DFT results

| compound | symmetry | theory | result |
|---|---|---|---|
| Hf2ZnN | R-3m, No. 166 | optB88-vdW | volume of the conventional unit cell (hexagonal axes) 186.0 Å³; number of atoms in the cell 12; volume per atom 15.50 Å³ |
| Ga8PAs5Sb2 | R3m | GGA-PBEsol | unit cell volume (hexagonal axes) 1141 Å³; number of formula units Z 3 |
| orthorhombic InS | - | r²SCAN+D3(BJ) | unit cell volume (Z = 4) 190.3 Å³; volume per atom 23.79 Å³ |
| Ba3CaSn2O9 | P-3m1 | r²SCAN | unit cell volume (15 atoms) 229.1 Å³ |
| TiZr2TaSi4 | Pmm2, No. 25 | GGA-PBE | volume of the conventional unit cell 134.9 Å³; number of formula units Z 1 |
| AuPO4 | C2/c, No. 15 | HSE | cell volume V (Z = 4) 352.3 Å³ |
| atokite (Pd3Sn) | - | r²SCAN | cell volume (4 atoms) 64.36 Å³ |
| SrCO3 | R3m, No. 160 | GGA-PBEsol | cell volume V (hexagonal axes) 190.4 Å³; number of atoms in the cell 15 |